Task: estimate the r²SCAN result for KNpN2 (space group C2/m) (at 600 K).
Answer: median MFP of heat-carrying phonons 11 nm, median vg (heat carriers) 2.6 km/s and median lifetime of heat-carrying phonons 4.1 ps

Task: estimate the r²SCAN+U+rVV10 result for Tl2CrCl3F (space group Cmmm).
Answer: cell volume per atom 23.0 Å^3/atom

Task: estimate the r²SCAN result for Bi3(TeO6)(BO3) (space group P63).
Answer: electronic part of the relative permittivity (εel) 4.75, ε_ionic 21.9, real part of the refractive index 2.18, optical anisotropy Δn 0.002, electronic zero-frequency reflectivity R(0) 0.138 and high-frequency polarizability α∞ 26.1 Å³ per formula unit

Task: estimate the HSE06 result for Ba2Cu2NpS5 (space group C2/m).
Answer: calculated Eg^dir 1.84 eV

Q: What does r²SCAN+U give for La2Ni2O5 (space group C2/c)?
A: The pressure coefficient of the highest-frequency mode is 7.6 cm-1/GPa, the mode Grüneisen parameter γ of the highest optical phonon is 1.49, the lowest mode gamma of vibrations at 50 cm-1 or higher is -1.8 and the volumetric elastic modulus is 132 GPa.

Task: estimate the r²SCAN result for Zn2LaS3 (space group P-3m1).
Answer: crystallographic density Dx 5.236 g/cm3, mean nearest-neighbour distance 2.633 Å, lattice constant a 3.730 Å, unit-cell parameter c 9.627 Å and avg. NN distance at the Zn site (6 neighbors) 2.577 Å

Task: estimate the r²SCAN result for La3NiAl3Ge2 (space group P-62m).
Answer: volume dependence of the magnetic moment, ∂ln m/∂ln V 4.18 and bulk modulus (K) 72.6 GPa

Q: What does r²SCAN+rVV10 give for La2CoGaBi (space group P4/mmm)?
A: The calculated bandgap energy is 0.00 eV.

Q: What does AMSET without the carriers' screening of phonons (r²SCAN's bands fitted to HSE06's, with spin-orbit coupling) give for Sb2Te2S (space group R-3m)?
A: The p-type Seebeck coefficient S (10¹⁹ cm⁻³, 600 K, AMSET) is 198 uV/K, the intrinsic hole–polar-phonon scattering rate at 600 K is 61.6 per ps, the polar optical phonon (POP) fraction of intrinsic hole scattering at 600 K is 95 % and the AMSET electrical conductivity at 600 K for a hole concentration of 10¹⁹ cm⁻³ is 164 S/cm.

Task: estimate the r²SCAN result for Sc2WFeOs4B2 (space group P4/mbm).
Answer: crystallographic density Dx 13.84 g/cm3, E_hull (compound itself excluded from the hull) 19 meV atom⁻¹, cohesive energy (E_coh) 7.01 eV per atom and D(EF) 0.20 per eV per atom

Q: What does r²SCAN give for Ca8CoSi8F48 (space group P1)?
A: The crystallographic density Dx is 2.79 g/cm3 and the cohesive energy (E_coh) is 5.19 eV per atom.

Q: What does r²SCAN+rVV10 give for SrAg2TeSe4 (space group Imma)?
A: The worst-axis ρ0λ is 97.7 ×10⁻¹⁶ Ω m².

Q: What does r²SCAN with spin–orbit coupling give for β-tungsten diphosphide (remark: The undoped crystal's own electrons and holes change the coefficient by 10 μV/K or more up to 10²¹ per cm³ at 300 K, up to 10²¹ at 600 K and up to 10²¹ at 900 K, and the second set's often at heavier doping and lower temperature too. Those values hang on the overlap, and on giving electrons and holes the same relaxation time. r2SCAN can close a real gap. HSE06 gives these bands no gap)?
A: The thermoelectric power of the undoped crystal at 300 K is 2 uV/K, the thermoelectric power of the undoped crystal at 600 K is 1 uV/K and the thermoelectric power of the undoped crystal at 900 K is 0 uV/K.

Task: estimate the r²SCAN+rVV10, harmonic result for K2As2P (space group Fmmm).
Answer: lowest Γ-point optical phonon frequency (r2SCAN, negative if imaginary) 48 cm⁻¹, r2SCAN wavenumber of the highest optical mode at Γ excluding the non-analytical term 413 cm⁻¹, minimum r2SCAN phonon frequency at cell-doubling zone-boundary points (negative if imaginary) 26 cm⁻¹, r²SCAN minimum phonon frequency (negative if imaginary, otherwise set to 0) 0 cm⁻¹, upper limit of the r2SCAN phonon spectrum 414 cm⁻¹ and mean vibrational frequency from the r²SCAN functional 147 cm⁻¹

Task: estimate the r²SCAN result for Ga3B2As4Sb (space group R3m).
Answer: lowest zone-center optical phonon frequency (negative if imaginary) 49.55 cm⁻¹, direction-averaged lattice contribution to the thermal conductivity at 300 K 27.20 W m⁻¹ K⁻¹, basal-plane (⊥ c) lattice thermal conductivity at T = 300 K 31.05 W m⁻¹ K⁻¹ and isotopically pure lattice thermal conductivity κ_pure at 300 K, averaged over x, y and z 28.11 W m⁻¹ K⁻¹

Task: estimate the r²SCAN result for Hf4CoNiP2 (space group Pm).
Answer: elastic constant C46 8.9 GPa

Q: What does r²SCAN+rVV10 give for melt-quenched amorphous HZO (Zr:Hf = 61:39) (remark: a learned potential made the glass)?
A: The mass density ρm is 7.03 g/cm3.

Q: What does r²SCAN give for SmZn3P3 (space group P63/mmc)?
A: The effective hole mass parallel to the ab plane is 0.36 m_0 and the effective mass of holes in the c direction is 0.71 m_0.

Task: estimate the r²SCAN+rVV10 result for Rb2PoBr2Cl4 (space group I4/m).
Answer: electron band mass 0.73 m_0

Task: estimate the r²SCAN result for Ba2InSn3 (space group Cm).
Answer: occupation n_5p per Ba atom 6.0, DOS-weighted average of E − EF over occupied Ba 5p states -13.99 eV, occupation n_5s per In atom 1.3, DOS-weighted average of E − EF over occupied In 5s states -5.46 eV, occupation n_5p per In atom 2.4 and DOS-weighted average of E − EF over occupied In 5p states -2.30 eV

Q: What does r²SCAN+rVV10 give for the PtCoO2(0001)/NaI(100) interface?
A: The smallest cross-interface atomic separation is 2.62 Å and the interface dipole Δ is 2.70 eV.

Q: What does LDA give for AgSbF6 (silver hexafluoroantimonate) (space group Fm-3m)?
A: The calculated bandgap energy is 1.34 eV.

Q: What does r²SCAN give for a W2B/InAs(100) Schottky contact?
A: The interfacial energy is 1.89 J/m^2.

Task: estimate the r²SCAN with HSE06 band edges result for the point defect V(Si) in La3AgSiS7 (space group P63) (remark: further charges may be stable).
Answer: (2−/4−) CTL above the VBM 2.02 eV and (2−/4−) CTL below the CBM 0.78 eV